[PET-OMat-S (machine-learned potential)] CrHf2In (space group P4/mmm): incompressibility = 107 GPa
[GGA-PBEsol] Ga2ZnZr (space group P4/mmm): incompressibility = 114 GPa
[r²SCAN] C2SnV3 (space group P63/mmc): incompressibility = 190 GPa
[GGA-PBEsol] Hg2SeTe2Zn (space group Cm): incompressibility = 48 GPa
[r²SCAN] antiperovskite Pr3InN (space group Pm-3m): incompressibility = 78 GPa
[r²SCAN] CoGaSn (space group C2/m): incompressibility = 101 GPa
[r²SCAN] CaV2O4 (space group Pnma): incompressibility = 184 GPa
[r²SCAN] AsC2InMn4 (space group P-6m2): incompressibility = 140 GPa